Calculated properties

formula, space group, method, mean atomic volume [Å³ per atom]
InMg16La2, R3m, r2SCAN, 24.6